{"formula": "NiInF₆", "sg": "R3̄", "case": "uniaxial strain ∥ [0001]: +3%, transverse dimensions constant", "xc": "PBEsol", "DOS within ~0.2 eV of E_F [states/eV per atom]": 0.444, "spin polarization near the Fermi level [%]": 99.96, "largest atomic spin magnetic moment [μB]": 0.799}
{"formula": "V₄MgO₁₀", "sg": "P1̄", "case": "neutral vanadium vacancy defect (4-fold site), cell size N_atoms = 30", "xc": "r²SCAN+D3(BJ)-ATM", "total spin moment m_s of the cell [μB]": 1, "largest atomic spin magnetic moment [μB]": 0.679}